Computed values

At the r2SCAN+U level, AgFeO2 (space group Pna21) shows a magnetic moment of 0.00 μB/formula unit.

According to r2SCAN meta-GGA, alpha-Si3N4 (space group P31c) has a magnetic moment of 0.00 μB/formula unit.

According to r2SCAN meta-GGA, NaLuSeS (space group R3m) has a magnetic moment of 0.00 μB/formula unit.

At the r2SCAN+rVV10 level, the gallium sulfide GaS (space group R-3m) shows a magnetic moment of 0.00 μB/formula unit.

At the r2SCAN meta-GGA level, Ba3(AsO4)2 (space group R-3m) shows a magnetic moment of 0.00 μB/formula unit.

According to DFT (PBE), Fe2 Na3 O6 Sb1 (space group C2/m) has a magnetic moment of 0.00 μB/formula unit.

According to DFT (PBE), La3 Sb2 Te3 (space group P63/mcm) has a magnetic moment of 0.00 μB/formula unit.

According to DFT (PBEsol), intermetallic FeMnPt3Ni (space group P4mm) (remark: not the ground state) has a magnetic moment of 7.06 μB/formula unit.

According to r2SCAN meta-GGA, the indium chromium iron oxide In2CrFe3O9 (space group Ama2) (remark: another spin order may be lower) has a magnetic moment of 2.00 μB/formula unit.

According to r2SCAN meta-GGA, NaLi2PS4 (space group I-42m) has a magnetic moment of 0.00 μB/formula unit.

At the HSE06 hybrid DFT level, the mercury tungsten oxide Hg2WO4 (space group P21/c) shows a magnetic moment of 0.00 μB/formula unit.

At the r2SCAN meta-GGA level, the magnesium zinc selenide MgZn3Se4 (space group Pmn21) shows a magnetic moment of 0.00 μB/formula unit.

At the r2SCAN meta-GGA level, the cobalt nickel fluoride CoNi2F6 (space group P42/mnm) shows a magnetic moment of 0.00 μB/formula unit.

At the r2SCAN meta-GGA level, BeAl4 (space group I4/m) shows a magnetic moment of 0.00 μB/formula unit.

At the r2SCAN+rVV10 level, L10 FePd (space group P4/mmm) shows a magnetic moment of 3.50 μB/formula unit.

At the DFT (PBE) level, the thallium iron sulfide TlFeS2 (space group C2/m) shows a magnetic moment of 0.00 μB/formula unit.

According to r2SCAN+U, Cr2 O4 Si1 (space group Fddd) has a magnetic moment of 0.00 μB/formula unit.

According to HSE06 hybrid DFT, the silver scandium iridium oxide Ag2ScIrO4 (space group P-31m) has a magnetic moment of 0.00 μB/formula unit.

According to r2SCAN meta-GGA, the cadmium beryllium selenide Cd3BeSe4 (space group I-42m) has a magnetic moment of 0.00 μB/formula unit.

At the r2SCAN meta-GGA level, intermetallic Mo2Co5Pt (space group Amm2) (remark: another spin order may be lower) shows a magnetic moment of 4.31 μB/formula unit.

At the WC level, the calcium manganese oxide Ca3Mn2O5 (space group Immm) (remark: another spin order may be lower) shows a magnetic moment of 6.68 μB/formula unit.

According to r2SCAN meta-GGA, intermetallic Sc5OsSn3 (space group P63/mcm) has a magnetic moment of 0.00 μB/formula unit.

At the r2SCAN meta-GGA level, intermetallic Sc4CoPt3 (space group I4/mmm) shows a magnetic moment of 1.30 μB/formula unit.

According to r2SCAN+rVV10, InAlPoTe4 (space group I-4) has a magnetic moment of 0.00 μB/formula unit.

According to r2SCAN meta-GGA, intermetallic MgNb2Ru4Sn (space group R-3m) has a magnetic moment of 0.00 μB/formula unit.

According to r2SCAN+rVV10, Sr3PbSe4 (space group I-43m) has a magnetic moment of 0.00 μB/formula unit.

According to r2SCAN meta-GGA, the lithium beryllium aluminum oxide LiBe2AlO4 (space group I-4) has a magnetic moment of 0.00 μB/formula unit.

At the DFT (PBEsol) level, ScTi5NbN7 (space group R-3m) shows a magnetic moment of 0.00 μB/formula unit.

According to r2SCAN meta-GGA, PuNi3-type YNi3 has a magnetic moment of 0.66 μB/formula unit.

At the r2SCAN+U level, O13 P3 W2 (space group P21/c) shows a magnetic moment of 0.00 μB/formula unit.

According to r2SCAN meta-GGA, Cs2Mn3Ag14 (space group R-3m) has a magnetic moment of 13.05 μB/formula unit.

At the r2SCAN meta-GGA level, intermetallic NbNi7 (space group Fm-3m) (remark: another spin order may be lower) shows a magnetic moment of 2.27 μB/formula unit.